compound; symmetry; system; functional; result
La2Cu2GeZn; P-6m2; -; SG4; volume 21 Å³ per atom
Pb3Ge2Sn; I-4m2; -1.5% (001) biaxial strain; HSE06; theoretical band gap 0.0 eV
Sc2MgAu; P4/mmm; -; r2SCAN; "reflectance (450 nm) 48 %; reflectance (550 nm) 47 %; reflectance (633 nm) 53 %; reflectance (650 nm) 54 %"
Bi2AlTe2BrCl4; C2/c; -; r2SCAN+rVV10; "gap slope with pressure 18.9 meV/GPa; theoretical gap slope with log volume -0.41 eV; theoretical least direct gap slope with log volume -0.33 eV; hydrostatic bulk modulus 21.7 GPa"